DFT results

With r2SCAN, we obtain for SrBi4Cu3O12 (Im-3) a shear elastic modulus of 59.9 GPa, a modulus of elasticity in tension of 158 GPa, a Poisson ratio of 0.32, a ρ_calc of 8.11 g/cm^3, an incompressibility K of 147 GPa and a Ranganathan–Ostoja-Starzewski anisotropy index of 0.14. With r2SCAN, we obtain for orthorhombic AuFr5H4 (#71) a r²SCAN energy gap without spin-orbit interaction of 1.80 eV. Calculations on trigonal Al2CdGeO6 (#164) with r2SCAN+D3(BJ) yield a heat of formation of -2.27 eV per atom. Calculations on rhombohedral Al3B2NP4 (#160) with PBEsol yield a heat of formation of -0.38 eV per atom. With HSE06+D3, we obtain for rhombohedral I2La2Pb (#166) a theoretical bandgap energy of 0.64 eV. With r2SCAN + spin-orbit coupling, we obtain for orthorhombic O4PbSiTl2 (#31) a magnitude of the valence-band spin splitting of 0.00 meV and a magnitude of the conduction-band spin splitting of 22 meV. With r2SCAN+rVV10, we obtain for rhombohedral ILa4Rh2 (#166) a Vzz(Rh) of -4.01 ×10²¹ V/m², an electric field gradient asymmetry η at the rhodium nucleus of 0.00, a Vzz(I) of 9.02 ×10²¹ V/m², an electric field gradient asymmetry η at the iodine nucleus of 0.00, an absolute value of eQV_zz/h at the iodine nucleus of 150 MHz and a max. NQR freq. (I) of 45.0 MHz. With HSE06, we obtain for triclinic MgO16Ti8 (#1) a theoretical bandgap energy of 0.88 eV. Calculations on trigonal Ta3V2W4 (#164) with r2SCAN yield an avg. Bader vol. (Ta) of 15.4 Å3, an avg. Bader vol. (V) of 10.6 Å3 and an avg. Bader vol. (W) of 19.0 Å3. Calculations on Al incorporated on the Ge sublattice in monoclinic GeS3Sn (#14) with HSE06 (remark: further charges may be stable) yield a transition level ε(0/−1) measured from the VBM of 0.08 eV and a transition level ε(0/−1) measured down from the CBM of 2.09 eV. Calculations on cubic As4Zr3 (#220) with LDA (VWN) yield a density of states within about 0.4 eV of the Fermi energy of 0.275 states/eV per atom. Calculations on orthorhombic NiPt2Zn8 (#71) with r2SCAN yield a density of states at the Fermi level with spin-orbit coupling of 0.25 per eV per atom and a cohesive energy with SOC of 2.75 eV per atom. With r2SCAN, we obtain for trigonal ClEu2H3 (#164) a vib. free energy (50 K) of 89 meV per atom, a vib. free energy (100 K) of 86 meV per atom, a vib. free energy (200 K) of 71 meV per atom, a vib. free energy (298 K) of 50 meV per atom, a vib. free energy (600 K) of -45 meV per atom and a vib. free energy (1000 K) of -221 meV per atom. With HSE06, we obtain for cubic Ag3Ge5P6 (#217) (carriers: electrons) a me* (HSE06, lightest direction) of 0.22 m_e, a HSE06 electron effective mass along the heaviest direction of 0.22 m_e, an assured DOS mass md* for electrons from HSE06 of 0.70 m_e, an electron Fermi-surface complexity factor calculated with the HSE06 hybrid functional of 5.6, an assured n-type complexity factor calculated with the HSE06 hybrid functional of 5.6 and a min[E_CB2(k) − E_CB1(k)] for k near the CBM (HSE06) of 0.36 eV. Calculations on the (10-10) surface plane of hexagonal InLaRu (#189) (slab thickness = 19.3 Å) with r2SCAN yield an E_vac − EF of 2.55 eV. With r2SCAN+U, we obtain for tetragonal MnO4Zn2 (#95) a heat of formation of -1.81 eV per atom. Calculations on boron incorporated on aluminum, gallium or indium sites at the interface between In0.5Al0.5As and the In0.5Ga0.5As(001) substrate (1.44·10¹⁴ at./cm²) with HSE06 yield a substitutional impurity energy on the gallium site in the bulk region of In0.5Ga0.5As, referenced to the principal interface site of 0.00 eV, an energy with respect to the main interfacial site when substituting for gallium in the fourth atomic layer of In0.5Ga0.5As of 0.00 eV, a dopant energy on the Ga lattice site in the second In0.5Ga0.5As atomic layer from the interface, relative to the primary interface site of 0.02 eV and a substitutional impurity energy on the aluminum site in the bulk region of In0.5Al0.5As, referenced to the principal interface site of 0.07 eV. With r2SCAN, we obtain for La2Y3Sc (C2/c) a magnetic moment per atom of 0.00 μB per atom. Calculations on tetragonal AgCaY2 (#99) with r2SCAN yield a L* of 78, an a* value of -2, a b* (CIELAB color) of 2 and a metric chroma C*ab of 3. Calculations on monoclinic La3Sb3Y (#5) with r2SCAN+rVV10 yield an avg. Bader vol. (La) of 25.3 Å3, an avg. Bader vol. (Y) of 18.7 Å3 and an avg. Bader vol. (Sb) of 41.0 Å3. With r2SCAN, we obtain for orthorhombic rubidium perchlorate an energy offset between the first and second valence bands of 0.00 eV. With r2SCAN+rVV10, we obtain for NbCo2As3 (P-6m2) (no spin) a heat of formation of -0.39 eV per atom. With r2SCAN+rVV10, we obtain for monoclinic BBaNaSe3 (#12) a distance to the convex hull of 0.0 meV per atom, an E_coh per atom of 4.22 eV per atom and a ρ_calc of 4.37 g/cm^3. With r2SCAN+U+rVV10 shifted to the HSE06 gap, we obtain for trigonal Cl6KVY (#163) an optical absorption edge at 1 μm⁻¹ (direct transitions only) of 4.33 eV, a theoretical energy difference ΔE (absorption onset minus band gap) of 0.17 eV, an optical absorption edge at 10 μm⁻¹ (direct transitions only) of 6.86 eV, an α at 589 nm (direct transitions only) of 0.00 per μm and an ideal solar cell efficiency η (thickness L = 0.5 μm, direct absorption) of 0.0 %.